Formula	Symmetry	Case	Theory	Remark	Energy barrier for dissociating gaseous H2 on the surface (r²SCAN) [eV]	Dissociation barrier of adsorbed H2 (r2SCAN) [eV]	r2SCAN transition-state energy for H2 dissociation [eV]
Al2IrLi	Fm-3m	(111) surface	r2SCAN	on (111), next to Al and Ir	0.47	0.55	0.47